Computed values

crystal; space group; functional; V/N [Å³/atom]
NbTiMo; I4mm; PBE; 16.8